r2SCAN+rVV10 gives UTeI (space group Pmmn) a band center ε_5p − E_VBM of occupied Te states of -2.81 eV, an I 5p orbital occupancy per atom of 5.2 and a band center ε_5p − E_VBM of occupied I states of -3.38 eV.

r2SCAN+rVV10 gives monoclinic InCdNaCl₄ (space group P2₁/m) a band center ε_3p − E_VBM of occupied Cl states of -2.33 eV.

r2SCAN+rVV10 gives monoclinic KGeVTe₃ (space group P2₁/m) a band center ε_3d − E_VBM of occupied V states of -1.67 eV, a Te 5s orbital occupancy per atom of 1.8, a band center ε_5s − E_VBM of occupied Te states of -11.24 eV, a Te 5p orbital occupancy per atom of 4.5 and a band center ε_5p − E_VBM of occupied Te states of -2.75 eV.

r2SCAN+rVV10 predicts that triclinic PuRbGeSe₄ (space group P1̄) has a band center ε_4s − E_VBM of occupied Ge states of -9.93 eV, a Ge 4p orbital occupancy per atom of 2.3, a Se 4p orbital occupancy per atom of 4.5 and a band center ε_4p − E_VBM of occupied Se states of -2.47 eV.

r2SCAN+rVV10 predicts that monoclinic HgTlRbTe₂ (space group P2/c) has a band center ε_5d − E_VBM of occupied Hg states of -7.30 eV, a Te 5s orbital occupancy per atom of 1.8, a band center ε_5s − E_VBM of occupied Te states of -10.66 eV, a Te 5p orbital occupancy per atom of 4.7 and a band center ε_5p − E_VBM of occupied Te states of -1.84 eV.

r2SCAN+rVV10 predicts that Ba3SrBi6Se13 (space group P21/m) has a band center ε_4p − E_VBM of occupied Se states of -2.04 eV.

r2SCAN+rVV10 gives orthorhombic AgGdSrSe₂S (space group Cmcm) a band center ε_4p − E_VBM of occupied Se states of -2.02 eV, a S 3p orbital occupancy per atom of 5.0 and a band center ε_3p − E_VBM of occupied S states of -2.83 eV.

r2SCAN+rVV10 gives monoclinic Tl₃KSb₂Se₆ (space group C2/m) a band center ε_5s − E_VBM of occupied Sb states of -8.66 eV, a Sb 5p orbital occupancy per atom of 2.5, a Se 4p orbital occupancy per atom of 4.5 and a band center ε_4p − E_VBM of occupied Se states of -2.66 eV.

r2SCAN+rVV10 gives Tl2HgTeSe (space group P21/m) a band center ε_5s − E_VBM of occupied Te states of -10.89 eV, a Te 5p orbital occupancy per atom of 4.6, a band center ε_5p − E_VBM of occupied Te states of -2.08 eV, a Se 4p orbital occupancy per atom of 4.6 and a band center ε_4p − E_VBM of occupied Se states of -2.08 eV.

r2SCAN+rVV10 predicts that monoclinic In₂Tl₃CsI₆ (space group C2/m) has a band center ε_5s − E_VBM of occupied In states of -2.86 eV, an In 5p orbital occupancy per atom of 0.9, an I 5p orbital occupancy per atom of 5.3 and a band center ε_5p − E_VBM of occupied I states of -1.97 eV.

r2SCAN+U+rVV10 predicts that rhombohedral SnMnLi₂Br₆ (space group R3) has a band center ε_4p − E_VBM of occupied Br states of -2.44 eV.

r2SCAN+rVV10 predicts that CaLaAsTe (space group R3m) has a band center ε_4p − E_VBM of occupied As states of -1.06 eV, a Te 5s orbital occupancy per atom of 1.8, a band center ε_5s − E_VBM of occupied Te states of -10.41 eV, a Te 5p orbital occupancy per atom of 5.0 and a band center ε_5p − E_VBM of occupied Te states of -2.04 eV.

r2SCAN+rVV10 predicts that monoclinic TlCs₃Se₃ (space group C2/m) has a band center ε_4p − E_VBM of occupied Se states of -0.73 eV.

r²SCAN gives orthorhombic CdCu₂SiTe₂S₂ (space group Fmm2) a band center ε_5s − E_VBM of occupied Te states of -11.70 eV, a Te 5p orbital occupancy per atom of 4.6, a band center ε_5p − E_VBM of occupied Te states of -3.18 eV, a S 3p orbital occupancy per atom of 4.8 and a band center ε_3p − E_VBM of occupied S states of -4.32 eV.

r²SCAN predicts that tetragonal CoCe₂RaS₅ (space group I4/mcm) has a band center ε_3p − E_VBM of occupied S states of -3.16 eV.

r2SCAN+rVV10 predicts that YCuTe2 (space group P2/m) has a band center ε_5p − E_VBM of occupied Te states of -3.06 eV.

r2SCAN+rVV10 predicts that monoclinic Cu₂CeSe₃ (space group P2₁/m) has a band center ε_4p − E_VBM of occupied Se states of -3.22 eV.

r2SCAN+U predicts that Rb2CeInBr6 (space group P21/c) has a band center ε_5s − E_VBM of occupied In states of -2.43 eV, an In 5p orbital occupancy per atom of 0.8, a Br 4p orbital occupancy per atom of 5.5 and a band center ε_4p − E_VBM of occupied Br states of -2.29 eV.

r2SCAN+rVV10 gives trigonal PaRb₂Cl₆ (space group P3̄m1) a band center ε_3p − E_VBM of occupied Cl states of -4.16 eV.

r2SCAN+rVV10 predicts that orthorhombic Y₂Te₂S (space group Ibam) has a band center ε_3p − E_VBM of occupied S states of -3.23 eV.

r2SCAN+rVV10 predicts that tetragonal MgYbCs₂As₂ (space group P4̄m2) has a band center ε_4s − E_VBM of occupied As states of -10.75 eV, an As 4p orbital occupancy per atom of 4.4 and a band center ε_4p − E_VBM of occupied As states of -2.62 eV.

r2SCAN+rVV10 gives orthorhombic TaAuRb₂S₄ (space group Fddd) a band center ε_3p − E_VBM of occupied S states of -2.75 eV.

r2SCAN+rVV10 predicts that rhombohedral AgRbB₂Cl₈ (space group R3̄) has a band center ε_3p − E_VBM of occupied Cl states of -2.53 eV.

r²SCAN predicts that GdAgS2 (space group P41212) has a band center ε_3p − E_VBM of occupied S states of -2.83 eV.

r2SCAN+rVV10 gives rhombohedral BeRb₂GeCl₆ (space group R3m) a band center ε_3p − E_VBM of occupied Cl states of -2.72 eV.

r2SCAN+rVV10 predicts that orthorhombic CuGd₂CsTeS₃ (space group Cmcm) has a band center ε_3p − E_VBM of occupied S states of -2.86 eV.

r2SCAN+rVV10 gives monoclinic TiSc₂Rb₃Se₆ (space group C2/m) a band center ε_4p − E_VBM of occupied Se states of -2.95 eV.

r²SCAN predicts that orthorhombic MgAg₂GeS₄ (space group Pmn2₁) has a band center ε_3p − E_VBM of occupied S states of -3.04 eV.

r2SCAN+rVV10 predicts that triclinic SnKCsTe₂Se (space group P1̄) has a band center ε_4p − E_VBM of occupied Se states of -1.34 eV.

r2SCAN+rVV10 predicts that orthorhombic C₇H₇BrSe (space group Pna2₁) has a band center ε_4p − E_VBM of occupied Br states of -3.05 eV.

r2SCAN+rVV10 predicts that RbBiMnSe3 (space group P21/m) has a band center ε_3d − E_VBM of occupied Mn states of -2.50 eV, a Se 4p orbital occupancy per atom of 4.8 and a band center ε_4p − E_VBM of occupied Se states of -2.00 eV.

r2SCAN+rVV10 predicts that CsBiCuBr5 (space group C2/c) has a band center ε_3d − E_VBM of occupied Cu states of -0.64 eV, a Br 4p orbital occupancy per atom of 5.5 and a band center ε_4p − E_VBM of occupied Br states of -2.97 eV.